We ran r2SCAN+U+rVV10 on Mn5HgBr12 (C2/m) and found that its in-plane effective mass of holes is 1.8 m_0, its density of states effective mass of holes is 5.1 m_0, its valence-band effective DOS at 300 K is 2.9e+20 per cm³, its separation of the two highest valence bands in the VBM spin channel is 0.00 eV and its energy separation between the spin-up and spin-down valence-band maxima is 0.00 eV.
When C8H7Co2O6P (Cc) is calculated with r2SCAN+rVV10, the in-plane effective mass of holes is 5.6 m_0, the density of states effective mass of holes is 6.8 m_0, the valence-band effective DOS at 300 K is 4.5e+20 per cm³, the separation of the two highest valence bands in the VBM spin channel is 0.01 eV and the energy separation between the spin-up and spin-down valence-band maxima is 0.08 eV.